{"compound": "Y2HfS5", "space_group": "Pnma", "method": "r²SCAN", "stiffness coefficient c44 [GPa]": 54.1, "stiffness coefficient c55 [GPa]": 52.7, "stiffness coefficient c66 [GPa]": 51.1}
{"compound": "Sr₇Cu₄₄As₂₃", "space_group": "Fm3̄m", "method": "r²SCAN", "stiffness coefficient c11 [GPa]": 152, "stiffness coefficient c12 [GPa]": 68.3, "stiffness coefficient c44 [GPa]": 31.1}
{"compound": "Bi₂NiSbO₈", "space_group": "Cmmm", "method": "r2SCAN+U", "stiffness coefficient c44 [GPa]": 85.2, "stiffness coefficient c55 [GPa]": 54.7, "stiffness coefficient c66 [GPa]": 32.4}
{"compound": "C14H10CuN6O4", "space_group": "Cc", "method": "r2SCAN+rVV10", "stiffness coefficient c46 [GPa]": -2.4}
{"compound": "C₁₁H₁₀ClCuN₃O₂", "space_group": "P1̄", "method": "r2SCAN+rVV10", "stiffness coefficient c45 [GPa]": -1.5, "stiffness coefficient c46 [GPa]": -0.7, "stiffness coefficient c56 [GPa]": -1.9}
{"compound": "Mg2WMoO6", "space_group": "P21/c", "method": "r2SCAN+U", "stiffness coefficient c44 [GPa]": 67.4, "stiffness coefficient c55 [GPa]": 80.1, "stiffness coefficient c66 [GPa]": 102, "stiffness coefficient c15 [GPa]": 12.0, "stiffness coefficient c25 [GPa]": 8.5, "stiffness coefficient c35 [GPa]": -15.5}
{"compound": "AsSO5", "space_group": "P-1", "method": "r²SCAN", "stiffness coefficient c44 [GPa]": 49.1, "stiffness coefficient c55 [GPa]": 45.1, "stiffness coefficient c66 [GPa]": 15.6, "stiffness coefficient c14 [GPa]": 10.9, "stiffness coefficient c15 [GPa]": -3.7, "stiffness coefficient c16 [GPa]": 8.0}
{"compound": "Y₂SnGe₂", "space_group": "P4/mbm", "method": "r²SCAN", "remark": "elastically unstable", "stiffness coefficient c11 [GPa]": 45.8, "stiffness coefficient c12 [GPa]": 128, "stiffness coefficient c13 [GPa]": 47.4, "stiffness coefficient c33 [GPa]": 146, "stiffness coefficient c44 [GPa]": 21.2, "stiffness coefficient c66 [GPa]": 12.7}